Within GGA-PBEsol, TbTi2Ga4 (I4/mmm) is found to have a unit cell volume of 239.7 Å³ and a number of atoms in the cell of 14.
L10 PtZn (P4/mmm) was studied in MACE-MPA-0 (machine-learned potential), where its unit cell volume equals 29.16 Å³ and its number of atoms in the cell equals 2.
Within HSE06+D3(BJ), trigonal TaWZr2S8 (P3m1, no. 156) is found to have a cell volume V of 231.1 Å³, a number of atoms in the cell of 12 and a volume per atom of 19.26 Å³.
Within GGA-PBE, triclinic Si10GeCSn8 (P1, no. 1) is found to have a volume of the conventional unit cell (20 atoms) of 493.7 Å³.